DFT results

r²SCAN run on NbTaSn₂S₄ (P6̄m2, #187) finished: mean imaginary part of the interband dielectric function from 800 to 2500 nm = 11